1. Cs2SrHgCl6 (Fm-3m): HSE06 hybrid DFT theoretical lowest direct bandgap 4.392 eV